The N_O defect in C2H5NaO6P2Zn (P21/c, No. 14) (site multiplicity 4, Wyckoff letter e, coordinates 0.38 0.54 0.08) was studied in hybrid DFT (HSE06), where its E(+/0) - E_VBM equals 0.63 eV, its E_CBM - E(+/0) equals 5.95 eV, its E(0/-) - E_VBM equals 3.20 eV and its E_CBM - E(0/-) equals 3.38 eV.
V on Zn's site in ZnBe2Se3 (Cc) was studied in hybrid DFT (HSE06), where its E(+/0) - E_VBM equals 1.16 eV, its E_CBM - E(+/0) equals 2.37 eV, its E(0/-) - E_VBM equals 3.20 eV and its E_CBM - E(0/-) equals 0.34 eV.
The H_i defect in beta-GeS2 (P21/c, No. 14) was studied in hybrid DFT (HSE06), where its E(+/-) - E_VBM equals 2.27 eV and its E_CBM - E(+/-) equals 1.20 eV.
Al on Si's site next to O on C's site in 4H-SiC (P63mc) was studied in hybrid DFT (HSE06), where its E(+/0) - E_VBM equals 2.62 eV, its E_CBM - E(+/0) equals 0.52 eV, its E(0/-) - E_VBM equals 2.90 eV and its E_CBM - E(0/-) equals 0.24 eV.
Within r²SCAN with HSE06 band edges, the Sb_Ge defect in Ge(TeO3)2 (P21/c, No. 14) is found to have an E(+/-) - E_VBM of 3.97 eV and an E_CBM - E(+/-) of 1.41 eV.
Te on Bi's site in Y3BiO3 (C2/m) was studied in DD-RSH-CAM, where its E(+/-) - E_VBM equals 0.37 eV and its E_CBM - E(+/-) equals 0.40 eV.
Within r²SCAN+rVV10 with HSE06 band edges, N on S's site in Sr5SeS4 (C2/m) (site 4i at 0.2 0 0.3) (remark: further charges may be stable) is found to have an E(2+/0) - E_VBM of 0.59 eV, an E_CBM - E(2+/0) of 2.70 eV, an E(0/-) - E_VBM of 1.65 eV and an E_CBM - E(0/-) of 1.64 eV.
Within hybrid DFT (HSE06), the Si_B defect in Ga7BN8 (Cm, No. 8) is found to have an E(+/0) - E_VBM of 3.40 eV and an E_CBM - E(+/0) of 0.03 eV.
The F_O defect in TlVO(SO4)2 (P212121, No. 19) (position 4a, x/a = 0.21, y/b = 0.23, z/c = 0.62) was studied in hybrid DFT (HSE06) (remark: further charges may be stable), where its E(+/0) - E_VBM equals 1.55 eV and its E_CBM - E(+/0) equals 1.17 eV.
Within DD-RSH-CAM, the Al_Zn defect in ordered Cd0.2Zn0.8O (I-4m2, No. 119) (site multiplicity 4, Wyckoff letter e, coordinates 0 0 0.39) is found to have an E(+/0) - E_VBM of 2.89 eV and an E_CBM - E(+/0) of 0.02 eV.
Within DFT (r2SCAN), the (Hf_Al–Hf_Al) defect complex in corundum (Al2O3) is found to have an E(2+/+) - E_VBM of 4.50 eV, an E(+/0) - E_VBM of 5.32 eV, an E(0/-) - E_VBM of 6.18 eV and an E(-/2-) - E_VBM of 7.07 eV.
Within r²SCAN with HSE06 band edges, the V_S defect in Ta2Ni3S8 (Pbam, No. 55) (4h site at (0.08, 0.36, 0.5)) (remark: further charges may be stable) is found to have an E(+/0) - E_VBM of 0.64 eV and an E_CBM - E(+/0) of 0.45 eV.